Calculated properties

Crystal, Space group, Case, Theory, Result
orthorhombic RhNi3Fe, No. 63, -, r2SCAN, convex hull distance ΔE_hull 95 meV atom⁻¹; E_coh 4.83 eV atom⁻¹; D(EF) 0.91 per eV per atom; band-structure Sommerfeld coefficient γ_band 10.65 mJ/(mol K²); mass density 9.52 g cm⁻³
Co2Pd, P-62m, "(10-10) surface, 7.8 Å film", PBEsol+DMFT, Sommerfeld constant 94.02 mJ/(mol K²)
tetragonal CuNiSc, No. 107, "(110) face, thickness t = 6.8 Å", PBEsol+DMFT, Sommerfeld constant 5.010 mJ/(mol K²)
orthorhombic Pt4MoNb, No. 47, "(110) face, thickness t = 4.5 Å", PBEsol+DMFT, Sommerfeld constant 12.600 mJ/(mol K²)